Simulation summary

With r2SCAN+rVV10, we obtain for La<sub>4</sub>Si<sub>2</sub>I (R-3m, rhombohedral) a formation energy from the elements of -0.8 eV atom⁻¹.
Calculations on In<sub>2</sub>SbSe (P4/mmm, tetragonal) with r2SCAN meta-GGA yield a formation energy from the elements of -0.4 eV atom⁻¹.
Calculations on Cs<sub>2</sub>Rb<sub>2</sub>Au<sub>2</sub>HCl (P2/m, monoclinic) with HSE06 hybrid DFT yield a formation energy from the elements of -0.7 eV atom⁻¹.
As measured, CoCr2O4 (Fd-3m) has a formation enthalpy of -342.1 kcal/mol (298 K). Calculations on spinel cobalt chromite with optB88-vdW yield a formation energy from the elements of -1.9 eV atom⁻¹.